Computed values

- perovskite LuGaO3, 300 K: r²SCAN lattice thermal conductivity 6.3 W m-1 K-1, κL (isotopically pure) 6.3 W m-1 K-1, lattice thermal conductivity of a polycrystal with 100 nm grains 4.1 W m-1 K-1, thermal diffusivity α (lattice only) 2.1 mm²/s, volumetric heat capacity at constant volume 3.04 MJ/(m³ K), anharmonic phonon line width in % of frequency (heat-capacity-weighted average) 2.3
- O6 Ru2 Sr1 in P-31m, trigonal, 300 K: r²SCAN κph ∥ a 8.7 W m-1 K-1, lattice thermal conductivity along [010] 8.7 W m-1 K-1, κL along c 3.9 W m-1 K-1
- Al2 As2 Ca1 O7 in R32, rhombohedral, 300 K: r²SCAN lattice thermal conductivity 5.7 W m-1 K-1, κL (isotopically pure) 5.7 W m-1 K-1, lattice thermal conductivity of a polycrystal with 100 nm grains 4.2 W m-1 K-1, thermal diffusivity α (lattice only) 2.8 mm²/s, volumetric heat capacity at constant volume 2.06 MJ/(m³ K), anharmonic phonon line width in % of frequency (heat-capacity-weighted average) 1.7
- cobalt(II) titanate in R-3, rhombohedral, 300 K: r²SCAN+U κph ∥ a 10 W m-1 K-1, lattice thermal conductivity along [010] 10 W m-1 K-1, κL along c 9.8 W m-1 K-1